Tl6Te3S (C2/m) | r2SCAN+rVV10 | states at Fermi level with spin-orbit coupling 0.04 per eV per atom
Ba₈PdAu₂ (C2/m, monoclinic) | r2SCAN | states at Fermi level with spin-orbit coupling 0.97 per eV per atom
Ni₁₂AlSn₃ (P4/mmm, tetragonal) | r2SCAN | states at Fermi level with spin-orbit coupling 0.50 per eV per atom
CaLaPtSi₃ (Fmmm, orthorhombic) | r2SCAN | states at Fermi level with spin-orbit coupling 0.19 per eV per atom | cohesive energy with spin-orbit coupling 5.16 eV/atom